Ta2CrS6 in C2/m / r2SCAN+rVV10 / nearest neighbours (Ta–S): 2.36 Å / nearest neighbours (Cr–S): 2.40 Å
Al4Cu2AsPSe4 in C222 / r2SCAN / calculated smallest direct gap: 1.234 eV
WC-type NbN in P-6m2, [11-20], [0001] shear strain component = +2.4% / HSE06 / calculated band gap: 0.00 eV [experiment: unstrained NbN (phase not stated): band gap 0 eV (a metal, no gap)]
MnLiP2S6 in C2 / r2SCAN+rVV10 / energy above hull: 9 meV/atom / cohesive energy: 3.74 eV/atom / density: 2.64 g/cm³
CeNaCsO3 in P21/m / r2SCAN / electron density of states mass: 21 m_e / effective density of conduction states at 300 K: 2.3e+21 per cm³ / distance to the next conduction band: 0.02 eV / hole mass: 4.6 m_e / hole density of states mass: 7.2 m_e / effective density of valence states at 300 K: 4.9e+20 per cm³
cubic CaF2, O_F defect / DD-RSH-CAM / transition level above valence band (0/-1): 7.52 eV / transition level below conduction band (0/-1): 5.82 eV
C3H7CoNO7 in P212121 / r2SCAN+U+rVV10 / formation energy: -0.86 eV per atom
BiSbF7 in P1 / r2SCAN / electron self-trapping energy: 1.66 eV / depth of the self-trapped electron's level: 3.43 eV / self-trapping energy of an electron on a metal or metalloid: 1.66 eV
GaLaN in R-3m / r2SCAN / colour CIELAB (L*): 69 / colour CIELAB (a*): -1 / colour CIELAB (b*): -3 / colour CIELAB (C*): 3
C9H7NO4Zn in C2/c, v_N defect / HSE06 / transition level above valence band (+1/0): 0.71 eV / transition level below conduction band (+1/0): 3.98 eV / transition level above valence band (0/-1): 3.13 eV / transition level below conduction band (0/-1): 1.56 eV
TaZr5Ge4 in P4/m / r2SCAN / formation energy: -0.84 eV per atom
AlZn2AgS4 in I-42m, Sr_Ag defect, optimal growth conditions for forming the defect / r2SCAN with HSE06 band edges / formation energy with Fermi level in mid gap: 1.96 eV
CaLaCu in I4mm / r2SCAN+rVV10 / absorption of a small sphere in water (400 to 700 nm): 29 μm²/μm³ / absorption of a small sphere in water (700 to 1350 nm): 5.8 μm²/μm³
amorphous ZrO2, interstitial C, mean over sites / r2SCAN (remark: the same calculation in HSE06 failed its lab check; a learned potential made the glass) / transition level above valence band (-2/-4): 3.21 eV / transition level above valence band (+2/-1): 2.86 eV / transition level above valence band (+2/-2): 2.84 eV / transition level above valence band (+2/-4): 2.96 eV
Fm-3m RbCl(100) on P-3m1 AgScSe2(10-10) / r2SCAN+rVV10 with HSE06 band edges / valence offset (film less substrate): -2.49 eV / conduction offset (film less substrate): 2.45 eV
Hf4VSn3 in I4/mcm / r2SCAN + SOC / orbital moments (spins along a, V): -0.077 μB
Tl2FeP2O6 in C2/m / HSE06 / sizes of the largest moments within atomic spheres (Fe): 3.50 μB
LaScCu10 in Pmmm / r2SCAN / volume: 14.6 Å³ per atom
Ti6Ca2O11N2 in Cm / r2SCAN / bulk over shear modulus: 2.38 / longitudinal sound speed: 7.54 km/s / transverse sound speed: 3.91 km/s / mean sound speed: 4.38 km/s / Debye temperature: 567 K / minimum lattice thermal conductivity: 1.6 W/(m K)
GaLi2Ba in R-3m / mBEEF / density of states within about 0.4 eV of the Fermi level: 0.684 states/eV per atom
Bi3O4Cl in C2/c / r2SCAN / field gradient Vzz (Cl): 2.65 ×10²¹ V/m² / field gradient's asymmetry (Cl): 0.85 / quadrupole coupling size (Cl): 5.23 MHz / highest NQR line (Cl): 2.91 MHz
AlLiNa2P2 in Cmce, 300 K / r2SCAN / frequency below which heat is carried (50%): 70 cm-1 / frequency below which heat is carried (90%): 201 cm-1
Li2BF5 in I41/amd / r2SCAN / hole mass (in the ab plane): 30 m_e / hole mass (along c): 28 m_e
Ni16Zr3Pr5As12 in P-62m / r2SCAN / field gradient Vzz (Zr): -4.40 ×10²¹ V/m² / field gradient's asymmetry (Zr): 0.27 / quadrupole coupling size (Zr): 18.7 MHz / highest NQR line (Zr): 5.54 MHz
ZnGaScO4 in R3m, (0001) in-plane biaxial strain of +0.75% / HSE06 / calculated smallest direct gap: 4.230 eV
K3Na2SnP3 in Cmce, Na on Sn's site / HSE06 / transition level above valence band (+2/+1): 0.45 eV / transition level below conduction band (+2/+1): 1.38 eV / transition level above valence band (+1/-1): 0.62 eV / transition level below conduction band (+1/-1): 1.21 eV / transition level above valence band (-1/-2): 1.16 eV / transition level below conduction band (-1/-2): 0.67 eV
YAgNiF6 in P-31c / r2SCAN+U / formation energy: -2.92 eV per atom
CdSe (110) (F-43m) on top of BaSnO3 (100) (Pm-3m) / r2SCAN+rVV10 with HSE06 band edges / valence offset (film less substrate): 2.00 eV / conduction offset (film less substrate): 0.807 eV
Ge2TeSe in Pmc21 / HSE06 / calculated band gap: 0.47 eV
Li2SO4 in Cmcm, N_O defect (2-fold site), 1 in every 24 substituted / r2SCAN / substitution energy: 4.98 eV
NaBi2FeO6 in R3 / r2SCAN+U shifted to the HSE06 gap / refractive index at long wavelengths: 2.40 / electronic permittivity: 5.78 / refractive index at 589 nm: 2.70 / birefringence at long wavelengths: 0.016 / birefringence at 589 nm: 0.195 / onset of direct absorption at 1 per μm: 1.76 eV
Al5CoHf in P4/mmm / r2SCAN / elastic constant (C11): 256 GPa / elastic constant (C12): 43.4 GPa / elastic constant (C13): 63.6 GPa / elastic constant (C33): 262 GPa / elastic constant (C44): 77.0 GPa / elastic constant (C66): 80.1 GPa